When a neutral In vacancy in Y10In3Sn3 [P-62m] (32-atom cell, from the pure elements) is calculated with DFT-r2SCAN, the formation energy is 2.64 eV.
We ran r2SCAN+U on cubic perovskite SrFeO<sub>3</sub> and found that its plasma frequency is 3.49 eV, its rms Fermi velocity is 7.13 ×10⁵ m/s, its resistivity times mean free path is 29.6 ×10⁻¹⁶ Ω m² and its spin polarisation of current is 100 %.